DFT results

formula; space group; system; theory; result
orthorhombic TiTaSi2; Immm, No. 71; -; MACE-MPA-0 (machine-learned potential); lowest zone-centre optic mode frequency (negative when imaginary) 49.63 cm-1
rhombohedral Zn3Al2S6; R3, No. 146; -; r²SCAN; phonon thermal conductivity κph in the direction where it is highest, from the Boltzmann equation with r2SCAN at room temperature 11.55 W m-1 K-1
Ca2Mg5Y; I4/mmm; (100) surface, 10.7 Å film; r²SCAN; "⟨dNN⟩ 3.197 Å; slab thickness between the outermost nuclei 8.396 Å; minimum nearest-neighbour distance 3.024 Å"
tetragonal HfTi2Nb; P4/mmm, No. 123; -; r²SCAN; "unscreened plasma energy of the conduction electrons 3.71 eV; minimum principal-axis bare plasma energy ħω_p,min 3.33 eV; lowest volume plasmon energy Ep 13.38 eV; plasmonic quality factor −ε1/ε2 at 633 nm 0.19; solar absorptivity of the opaque material 41 %; daylight transmittance of a 10 nm film 29 %"